Calculations on LaHS2 (P2_1/m, #11) (uniaxial ε_[100] = -3%, ε⊥ = 0) with PET-MAD-S 1.6 (machine-learned potential) yield a lowest optical phonon frequency at Γ (imaginary shown as negative) of 54.74 cm^-1.

With DFT-PBEsol, we obtain for Pt2RbSe3 (R-3m, #166) a lowest optical phonon frequency at Γ (imaginary shown as negative) of 39.96 cm^-1.